First-principles data

We ran r²SCAN on SrPtAuAl2 [P4/nmm] and found that its strontium 4d density of states at the Fermi energy per eV per strontium atom is 0.61, its platinum 5d density of states at the Fermi energy per eV per platinum atom is 0.24, its gold 5d density of states at the Fermi energy per eV per gold atom is 0.097 and its aluminum 3p density of states at the Fermi energy per eV per aluminum atom is 0.61.

We ran r²SCAN on La3Ir4Zn7 [C2/m] and found that its lanthanum 5d density of states at the Fermi energy per eV per lanthanum atom is 0.63, its lanthanum 4f density of states at the Fermi energy per eV per lanthanum atom is 0.079, its iridium 5d density of states at the Fermi energy per eV per iridium atom is 0.38 and its zinc 3d density of states at the Fermi energy per eV per zinc atom is 0.009.

We ran r²SCAN on Y3ScIr4 [P4/mmm] and found that its yttrium 4d density of states at the Fermi energy per eV per yttrium atom is 0.13, its scandium 3d density of states at the Fermi energy per eV per scandium atom is 0.13 and its iridium 5d density of states at the Fermi energy per eV per iridium atom is 0.31.

We ran r²SCAN on Mg3Rh2Si [Fd-3m] and found that its rhodium 4d density of states at the Fermi energy per eV per rhodium atom is 0.61 and its silicon 3p density of states at the Fermi energy per eV per silicon atom is 0.51.

We ran r²SCAN on Sc3Zn [P63/mmc] and found that its scandium 3d density of states at the Fermi energy per eV per scandium atom is 0.87 and its zinc 3d density of states at the Fermi energy per eV per zinc atom is 0.017.

We ran r²SCAN on Zr3CoB7 [Cmcm] and found that its zirconium 4d density of states at the Fermi energy per eV per zirconium atom is 0.42, its cobalt 3d density of states at the Fermi energy per eV per cobalt atom is 0.99 and its boron 2p density of states at the Fermi energy per eV per boron atom is 0.10.

When Co2HfIn [Fm-3m] is calculated with r²SCAN, the cobalt 3d density of states at the Fermi energy per eV per cobalt atom is 0.27, the hafnium 5d density of states at the Fermi energy per eV per hafnium atom is 0.25, the indium 5s density of states at the Fermi energy per eV per indium atom is 0.008 and the indium 5p density of states at the Fermi energy per eV per indium atom is 0.15.

We ran r²SCAN on Ti6BAs2 [P-62m] and found that its titanium 3d density of states at the Fermi energy per eV per titanium atom is 0.49, its boron 2p density of states at the Fermi energy per eV per boron atom is 0.038, its arsenic 4s density of states at the Fermi energy per eV per arsenic atom is 0.001 and its arsenic 4p density of states at the Fermi energy per eV per arsenic atom is 0.051.

When Ta6CoRh5 [Immm] is calculated with r²SCAN, the tantalum 5d density of states at the Fermi energy per eV per tantalum atom is 0.91, the cobalt 3d density of states at the Fermi energy per eV per cobalt atom is 0.55 and the rhodium 4d density of states at the Fermi energy per eV per rhodium atom is 0.39.

We ran r²SCAN on Y6PtCu5 [Cmmm] and found that its yttrium 4d density of states at the Fermi energy per eV per yttrium atom is 0.71, its platinum 5d density of states at the Fermi energy per eV per platinum atom is 0.16 and its copper 3d density of states at the Fermi energy per eV per copper atom is 0.10.

We ran r²SCAN on CrAg7 [Fm-3m] and found that its chromium 3d density of states at the Fermi energy per eV per chromium atom is 0.23 and its silver 4d density of states at the Fermi energy per eV per silver atom is 0.035.

When LaMgPd4Sb2 [R-3m] is calculated with r²SCAN, the lanthanum 5d density of states at the Fermi energy per eV per lanthanum atom is 0.77, the lanthanum 4f density of states at the Fermi energy per eV per lanthanum atom is 0.074, the palladium 4d density of states at the Fermi energy per eV per palladium atom is 0.22, the antimony 5s density of states at the Fermi energy per eV per antimony atom is 0.029 and the antimony 5p density of states at the Fermi energy per eV per antimony atom is 0.42.

We ran r²SCAN on Mg2CuIn8 [P4/mmm] and found that its copper 3d density of states at the Fermi energy per eV per copper atom is 0.10, its indium 5s density of states at the Fermi energy per eV per indium atom is 0.13 and its indium 5p density of states at the Fermi energy per eV per indium atom is 0.33.

When Y3Ag4Zn2 [C2/m] is calculated with r²SCAN, the yttrium 4d density of states at the Fermi energy per eV per yttrium atom is 1.11, the silver 4d density of states at the Fermi energy per eV per silver atom is 0.041 and the zinc 3d density of states at the Fermi energy per eV per zinc atom is 0.006.

We ran r2SCAN+rVV10 on Y6RhBi2 [P-62m] and found that its yttrium 4d density of states at the Fermi energy per eV per yttrium atom is 0.61, its rhodium 4d density of states at the Fermi energy per eV per rhodium atom is 0.19, its bismuth 6s density of states at the Fermi energy per eV per bismuth atom is 0.013 and its bismuth 6p density of states at the Fermi energy per eV per bismuth atom is 0.071.

When NaCu4As2 [R-3m] is calculated with r²SCAN, the copper 3d density of states at the Fermi energy per eV per copper atom is 0.17, the arsenic 4s density of states at the Fermi energy per eV per arsenic atom is 0.018 and the arsenic 4p density of states at the Fermi energy per eV per arsenic atom is 0.53.